Simulation summary

Tl<sub>2</sub>Na<sub>2</sub>P<sub>2</sub>S<sub>6</sub> (space group C2/m) / r2SCAN+rVV10 / B<sub>0</sub>: 26 GPa
Cu<sub>5</sub>Au (space group P-62m) / PET-MAD-S 1.6 (machine-learned potential) / B<sub>0</sub>: 137 GPa
LiH<sub>2</sub>AsO<sub>4</sub> (space group Pna2<sub>1</sub>) / DFT-r2SCAN / B<sub>0</sub>: 36 GPa
3R-CuLaO<sub>2</sub> / DFT-r2SCAN / B<sub>0</sub>: 108 GPa; vs experiment: bulk modulus = 154 GPa (delafossite, powder, 298 K, 3rd-order Birch-Murnaghan fit, high-pressure XRD)
Zn3WN4 (space group I-42m) / DFT-r2SCAN / B<sub>0</sub>: 163 GPa
Th<sub>2</sub>SbN<sub>2</sub> (space group I4/mmm) / DFT-r2SCAN / B<sub>0</sub>: 77 GPa
orthorhombic LaTiO3 (space group Pnma) / DFT-r2SCAN / B<sub>0</sub>: 170 GPa
GaNiLu (space group Pnma) / DFT-r2SCAN / B<sub>0</sub>: 110 GPa
BaPtTeO6 (space group P312) / DFT-r2SCAN / B<sub>0</sub>: 103 GPa
TaMnAl2 (space group P4/mmm) / DFT-PBEsol / B<sub>0</sub>: 154 GPa
Ni<sub>12</sub>CrGe<sub>3</sub> (space group P4/mmm) / DFT-r2SCAN / B<sub>0</sub>: 211 GPa
CuNi2SbO6 (space group R3) / r2SCAN+U / B<sub>0</sub>: 191 GPa
C<sub>13</sub>H<sub>18</sub>N<sub>2</sub>OS (space group Cc) / r2SCAN+rVV10 / B<sub>0</sub>: 12 GPa
VN (space group I41md) / optB86b-vdW / B<sub>0</sub>: 349 GPa; vs experiment: VN (B1, Fm-3m): bulk modulus = 268 GPa (film on MgO substrate, may not reflect bulk value)
BiRh<sub>3</sub>Mg<sub>3</sub> (space group R-3m) / DFT-r2SCAN / B<sub>0</sub>: 112 GPa
Mo<sub>2</sub>O<sub>13</sub>P<sub>3</sub> (space group P-1) / r2SCAN+U / B<sub>0</sub>: 43 GPa
HfPdAg (space group I4mm) / DFT-r2SCAN / B<sub>0</sub>: 153 GPa
V<sub>3</sub>TiLa<sub>2</sub>Na<sub>2</sub>O<sub>12</sub> (space group R32) / DFT-r2SCAN / B<sub>0</sub>: 199 GPa
Cr<sub>2</sub>TiB<sub>4</sub> (space group Immm) / MACE-MPA-0 (machine-learned potential) / B<sub>0</sub>: 290 GPa
Sn<sub>2</sub>Ru<sub>2</sub>LaSr (space group P4mm) / MACE-MPA-0 (machine-learned potential) / B<sub>0</sub>: 49 GPa
Mo<sub>2</sub>WSb<sub>4</sub>AsTe<sub>2</sub> (space group I4/mmm) / r2SCAN+rVV10 / B<sub>0</sub>: 127 GPa
Ca4NTe2 (space group I4/mmm) / r2SCAN+rVV10 / B<sub>0</sub>: 48 GPa
SnAlZn<sub>2</sub>Ba (space group I4mm) / DFT-r2SCAN / B<sub>0</sub>: 51 GPa
ZnPbCs<sub>2</sub>F<sub>6</sub> (space group Fm-3m) / PET-MAD-S 1.6+D3(BJ) (machine-learned potential) / B<sub>0</sub>: 60 GPa